compound; symmetry; theory; remark; magnetic moment [μB/formula unit]
H3PdRb3; P4/mmm; PBE; -; 0.00
AuBiIn2; P-3m1; r²SCAN+rVV10; -; 0.00
L12 InLa3; Pm-3m; r²SCAN+rVV10; the magnetic order is undecided; 0.67
LuNaSn; Pnma; r²SCAN; -; 0.00
TaH2; P63mc; r²SCAN; -; 0.00
CeBiTe; P4/nmm; PBEsol; another spin order may be lower; 0.69
TaFeGe; P63mc; PBEsol; another spin order may be lower; 0.87
PuSb; Fm-3m; HSE06; other calculations of this phase find no net moment; 5.07
PbSe; Cmcm; rev-vdW-DF2; -; 0.00
α-PbO2-type SnO2; Pbcn; HSE06; -; 0.00
SrCuSb; P63/mmc; r²SCAN+rVV10; -; 0.00
CaMn4O8; P-1; r²SCAN+U; -; 0.00